{"formula": "CoAgAs", "sg": "P2₁/c, No. 14", "xc": "a learned potential, harmonic, on a structure that the potential relaxed and DFT didn't", "ratio of the lowest phonon gap's upper edge to its lower (1 if there is no gap) by a learned potential": 1, "zero-point energy by a learned potential [meV per atom]": 31.8, "vibrational entropy at 298 K by a learned potential [J/(mol K)]": 99.9}
{"formula": "Zr₄Zn₂O", "sg": "C2/m, No. 12", "xc": "a learned potential, harmonic, on a structure that the potential relaxed and DFT didn't", "ratio of the lowest phonon gap's upper edge to its lower (1 if there is no gap) by a learned potential": 1.4, "zero-point energy by a learned potential [meV per atom]": 35.8, "vibrational entropy at 298 K by a learned potential [J/(mol K)]": 218.4}
{"formula": "SrZnNiO₃", "sg": "Pmc2₁, No. 26", "xc": "PET-OMat, harmonic, on a structure that the potential relaxed and DFT didn't", "ratio of the lowest phonon gap's upper edge to its lower (1 if there is no gap) by a learned potential": 1, "zero-point energy by a learned potential [meV per atom]": 48.9, "vibrational entropy at 298 K by a learned potential [J/(mol K)]": 149.4}
{"formula": "ErHf₂Sn", "sg": "Cmcm, No. 63", "xc": "a learned potential, harmonic, on a structure that the potential relaxed and DFT didn't", "ratio of the lowest phonon gap's upper edge to its lower (1 if there is no gap) by a learned potential": 1, "zero-point energy by a learned potential [meV per atom]": 20.9, "vibrational entropy at 298 K by a learned potential [J/(mol K)]": 167.2}
{"formula": "2H-molybdenum diselenide (MoSe2)", "sg": "P6₃/mmc, No. 194", "experiment": "standard entropy 89.1 J/(mol K) (298.15 K, low-temperature heat capacity)", "xc": "a learned potential, harmonic, on a structure that the potential relaxed and DFT didn't", "ratio of the lowest phonon gap's upper edge to its lower (1 if there is no gap) by a learned potential": 1.15, "zero-point energy by a learned potential [meV per atom]": 38.6, "vibrational entropy at 298 K by a learned potential [J/(mol K)]": 85.5}
{"formula": "CaZn3S4", "sg": "Pmn21", "xc": "PET-MAD, harmonic, on a structure that the potential relaxed and DFT didn't", "ratio of the lowest phonon gap's upper edge to its lower (1 if there is no gap) by a learned potential": 1, "zero-point energy by a learned potential [meV per atom]": 38.2, "vibrational entropy at 298 K by a learned potential [J/(mol K)]": 236.0}
{"formula": "Ca₈Mn₁₅SnSb₁₆", "sg": "Cm, No. 8", "case": "element: Sn", "xc": "a learned potential, harmonic, on a structure that the potential relaxed and DFT didn't", "ratio of the lowest phonon gap's upper edge to its lower (1 if there is no gap) by a learned potential": 1, "zero-point energy by a learned potential [meV per atom]": 23.9, "vibrational entropy at 298 K by a learned potential [J/(mol K)]": 1592, "mean frequency of Sn's vibrations by a learned potential [cm⁻¹]": 103, "root-mean-square displacement of Sn along one axis at 298 K by a learned potential [Å]": 0.117}
{"formula": "chromium niobate (CrNbO4)", "sg": "P2₁2₁2, No. 18", "xc": "a learned potential, harmonic, on a structure that the potential relaxed and DFT didn't", "ratio of the lowest phonon gap's upper edge to its lower (1 if there is no gap) by a learned potential": 1, "zero-point energy by a learned potential [meV per atom]": 74.6, "vibrational entropy at 298 K by a learned potential [J/(mol K)]": 94.8}
{"formula": "ordered FeSn₀.₅Ge₀.₅", "sg": "P3m1, No. 156", "xc": "PET-OMat, harmonic, on a structure that the potential relaxed and DFT didn't", "ratio of the lowest phonon gap's upper edge to its lower (1 if there is no gap) by a learned potential": 1, "zero-point energy by a learned potential [meV per atom]": 31.8, "vibrational entropy at 298 K by a learned potential [J/(mol K)]": 67.2}
{"formula": "Nb₃Te₂", "sg": "I4/mmm, No. 139", "xc": "a learned potential, harmonic, on a structure that the potential relaxed and DFT didn't", "ratio of the lowest phonon gap's upper edge to its lower (1 if there is no gap) by a learned potential": 1.09, "zero-point energy by a learned potential [meV per atom]": 27.9, "vibrational entropy at 298 K by a learned potential [J/(mol K)]": 177.5}
{"formula": "MoAl₄C₃", "sg": "R3̄m, No. 166", "xc": "PET-MAD, harmonic, on a structure that the potential relaxed and DFT didn't", "ratio of the lowest phonon gap's upper edge to its lower (1 if there is no gap) by a learned potential": 1.07, "zero-point energy by a learned potential [meV per atom]": 77.9, "vibrational entropy at 298 K by a learned potential [J/(mol K)]": 130.4}
{"formula": "WNi₃P₅", "sg": "P2₁/m, No. 11", "xc": "PET-MAD, harmonic, on a structure that the potential relaxed and DFT didn't", "ratio of the lowest phonon gap's upper edge to its lower (1 if there is no gap) by a learned potential": 1, "zero-point energy by a learned potential [meV per atom]": 47.8, "vibrational entropy at 298 K by a learned potential [J/(mol K)]": 213.3}
{"formula": "BaCo2N2", "sg": "I4/mcm", "xc": "a learned potential, harmonic, on a structure that the potential relaxed and DFT didn't", "ratio of the lowest phonon gap's upper edge to its lower (1 if there is no gap) by a learned potential": 1.1, "zero-point energy by a learned potential [meV per atom]": 59.3, "vibrational entropy at 298 K by a learned potential [J/(mol K)]": 131.0}
{"formula": "ZnHfTa2O8", "sg": "C2/c", "xc": "a learned potential, harmonic, on a structure that the potential relaxed and DFT didn't", "ratio of the lowest phonon gap's upper edge to its lower (1 if there is no gap) by a learned potential": 1, "zero-point energy by a learned potential [meV per atom]": 69.1, "vibrational entropy at 298 K by a learned potential [J/(mol K)]": 233}
{"formula": "Bi3GaSi6O18", "sg": "P3", "xc": "a learned potential, harmonic, on a structure that the potential relaxed and DFT didn't", "ratio of the lowest phonon gap's upper edge to its lower (1 if there is no gap) by a learned potential": 1.04, "zero-point energy by a learned potential [meV per atom]": 87.9, "vibrational entropy at 298 K by a learned potential [J/(mol K)]": 515}
{"formula": "HfAgSn₂", "sg": "P4/nmm, No. 129", "xc": "PET-MAD, harmonic, on a structure that the potential relaxed and DFT didn't", "ratio of the lowest phonon gap's upper edge to its lower (1 if there is no gap) by a learned potential": 1, "zero-point energy by a learned potential [meV per atom]": 21.3, "vibrational entropy at 298 K by a learned potential [J/(mol K)]": 166.8}
{"formula": "AuScGeO₅", "sg": "Pmma, No. 51", "xc": "PET-MAD, harmonic, on a structure that the potential relaxed and DFT didn't", "ratio of the lowest phonon gap's upper edge to its lower (1 if there is no gap) by a learned potential": 1.02, "zero-point energy by a learned potential [meV per atom]": 69.7, "vibrational entropy at 298 K by a learned potential [J/(mol K)]": 157.6}
{"formula": "PdHf₂O₆", "sg": "Pnma, No. 62", "xc": "PET-MAD, harmonic, on a structure that the potential relaxed and DFT didn't", "ratio of the lowest phonon gap's upper edge to its lower (1 if there is no gap) by a learned potential": 1, "zero-point energy by a learned potential [meV per atom]": 71.6, "vibrational entropy at 298 K by a learned potential [J/(mol K)]": 156.6}
{"formula": "Y₂GaPb₅", "sg": "P4/mmm, No. 123", "case": "element: Y", "xc": "a learned potential, harmonic, on a structure that the potential relaxed and DFT didn't", "ratio of the lowest phonon gap's upper edge to its lower (1 if there is no gap) by a learned potential": 1, "zero-point energy by a learned potential [meV per atom]": 14.1, "vibrational entropy at 298 K by a learned potential [J/(mol K)]": 420.0, "mean frequency of Y's vibrations by a learned potential [cm⁻¹]": 89, "root-mean-square displacement of Y along one axis at 298 K by a learned potential [Å]": 0.152}
{"formula": "Cu₃Ga₂P₄", "sg": "Amm2, No. 38", "xc": "PET-MAD, harmonic, on a structure that the potential relaxed and DFT didn't", "ratio of the lowest phonon gap's upper edge to its lower (1 if there is no gap) by a learned potential": 1, "zero-point energy by a learned potential [meV per atom]": 39.6, "vibrational entropy at 298 K by a learned potential [J/(mol K)]": 266.4}
{"formula": "B₂SeS₂", "sg": "C2/c, No. 15", "xc": "PET-MAD, harmonic, on a structure that the potential relaxed and DFT didn't", "ratio of the lowest phonon gap's upper edge to its lower (1 if there is no gap) by a learned potential": 1.24, "zero-point energy by a learned potential [meV per atom]": 75.2, "vibrational entropy at 298 K by a learned potential [J/(mol K)]": 88.5}
{"formula": "Na4LiAgAl2F12", "sg": "R3", "xc": "a learned potential, harmonic, on a structure that the potential relaxed and DFT didn't", "ratio of the lowest phonon gap's upper edge to its lower (1 if there is no gap) by a learned potential": 1.17, "zero-point energy by a learned potential [meV per atom]": 53.7, "vibrational entropy at 298 K by a learned potential [J/(mol K)]": 484}
{"formula": "Mn₃CoSb₅", "sg": "Cmc2₁, No. 36", "xc": "PET-OMat, harmonic, on a structure that the potential relaxed and DFT didn't", "ratio of the lowest phonon gap's upper edge to its lower (1 if there is no gap) by a learned potential": 1, "zero-point energy by a learned potential [meV per atom]": 26.3, "vibrational entropy at 298 K by a learned potential [J/(mol K)]": 337.5}
{"formula": "MgSi5", "sg": "P31m", "xc": "PET-MAD, harmonic, on a structure that the potential relaxed and DFT didn't", "ratio of the lowest phonon gap's upper edge to its lower (1 if there is no gap) by a learned potential": 1, "zero-point energy by a learned potential [meV per atom]": 55.8, "vibrational entropy at 298 K by a learned potential [J/(mol K)]": 126.0}